crystal	symmetry	system	experimental value	functional	remark	result
MnB2O4	Ama2	-	-	r2SCAN+U	-	density 3.97 g/cm³
LiOs2Rh2	R-3m	-	-	r²SCAN	-	density 14.21 g/cm³; cohesive energy 5.77 eV/atom; states at Fermi level 0.667 per eV per atom
Na2MnSnS4	I-4	-	-	r²SCAN	-	density 2.84 g/cm³; energy above competing phases 29 meV/atom; cohesive energy 3.58 eV/atom
AgMo3	P4/mmm	-	-	GGA-PBE	-	elastic Debye temperature 320.9 K
AlB2-type LuB2	P6/mmm	-	-	PET-OMAD-S (machine-learned potential)	-	lowest optical phonon at the zone centre (negative if imaginary) 236.8 cm⁻¹
Pb2TeI2(0001) slab	P-3m1	-	-	r2SCAN+rVV10	-	surface energy 0.10 J/m²
alpha-Zr	P63/mmc	+1% biaxial strain in the (0001) plane	unstrained Zr (P63/mmc): electron–phonon coupling constant = 0.41 (empirical value)	GGA-PBEsol	doubtful: the k-mesh, or the interpolation on it, may be too coarse	electron-phonon coupling constant λ 0.678
Sr2CoOsO6	P-1	-	-	r2SCAN+U	-	magnetic moment 0.00 μB per atom
MgCuP	Pnma	-	-	GGA-PBE	-	density 4.39 g/cm³; energy above competing phases -27 meV/atom; cohesive energy 3.28 eV/atom; states at Fermi level 0.01 per eV per atom
Na2Pb2O5	C2/m	-	-	r²SCAN	-	density 6.91 g/cm³; cohesive energy 3.72 eV/atom
NaCuS	Cmcm	-	-	r2SCAN+rVV10	-	volume 21.1 Å³ per atom
Mg2FeAl3S8	Imm2	-	-	r²SCAN	-	magnetic moment 0.00 μB per atom
VMoB2	Amm2	-	-	r²SCAN	-	volume 9.7 Å³ per atom
Li2BeC	P3m1	-	-	r²SCAN	-	volume 10.3 Å³ per atom
Cr2Fe3Ni9P7	P-6	-	-	the learned potential PET-OMATPES (at r2SCAN's structures)	-	formation energy by a learned potential -0.506 eV per atom; height by a learned potential above the mixture, or above the other try 13 meV per atom; pressure by a learned potential at DFT's cell 0.5 GPa
TlLuS2	R-3m	-	-	r²SCAN	-	density-of-states mass of the electrons 1.76 mₑ; electron mass in the lightest direction 0.65 mₑ; electron mass in the heaviest direction 0.91 mₑ; electrons' distance to the next band at their edge 0.63 eV; density-of-states mass of the holes 0.44 mₑ; hole mass in the lightest direction 0.19 mₑ
CaAuCl3	P2/m	-	-	PBE0	-	calculated band gap 5.61 eV
YNiSb	F-43m	-	-	GGA-PBE	-	formation energy -0.91 eV per atom
K2AuOI	Imma	-	-	GGA-PBE	-	density 4.98 g/cm³; energy above competing phases 148 meV/atom; cohesive energy 2.82 eV/atom
NaCdSi	P4/nmm	-	-	PET-MAD-S 1.6 (machine-learned potential)	-	volume 23.1 Å³ per atom
OsAs2	Pnnm	on the lattice of FeAs2	-	GGA-PBE	-	electron effective mass 0.59 electron masses
calcium carbodiimide	I4/mcm	-	-	r²SCAN	-	magnetic moment 0.00 μB per atom
Cr5O9Cl6	R3	-	-	r2SCAN+rVV10	-	volume 19.9 Å³ per atom
ordered Cd0.5Zn0.5S	P-4m2	-	-	r²SCAN	-	hole mass (harmonic mean over directions) 0.373 m_e